First-principles data

Task: estimate the HSEsol result for N4 V1 Zn4 [P-43m] (remark: another spin order may be lower).
Answer: net moment per formula unit 1.00 μB

Q: What does PBE+U give for O4 Ru1 Ta1 [Cmmm]?
A: The net moment per formula unit is 0.91 μB.

Task: estimate the GGA-PBE result for Co2 Cr3 Fe1 O8 [R-3m] (remark: not the ground state).
Answer: net moment per formula unit 15.93 μB

Task: estimate the r²SCAN result for Ba2 Ni1 Si3 [P-62m].
Answer: net moment per formula unit 0.00 μB

Task: estimate the r2SCAN+U result for Am1 K1 O12 W4 [P4/mmm].
Answer: net moment per formula unit 0.00 μB

Q: What does r²SCAN give for Na1 Pd4 Si4 [I4/m]?
A: The net moment per formula unit is 0.00 μB.

Task: estimate the r²SCAN result for Ag5 Ca9 Si4 [P4/mmm].
Answer: net moment per formula unit 0.00 μB

Q: What does r²SCAN give for Al1 In1 O3 [R3c]?
A: The net moment per formula unit is 0.00 μB.

Task: estimate the r²SCAN result for In7SnO12 [R-3].
Answer: net moment per formula unit 0.00 μB

Q: What does r²SCAN give for Co2 Nb1 W1 [R3m] (remark: the magnetic order is undecided)?
A: The net moment per formula unit is 1.35 μB.

Task: estimate the r2SCAN+U result for Cs2 F7 W1 [Pnma] (remark: the magnetic order is undecided).
Answer: net moment per formula unit 1.0 μB

Q: What does r²SCAN give for ScAl2BC3 [P63/mmc]?
A: The net moment per formula unit is 0.00 μB.